DFT results

[r²SCAN] NaCl-type lanthanum arsenide, (100) surface: ΔE_ads of undissociated NH3 at the r²SCAN level = -0.72 eV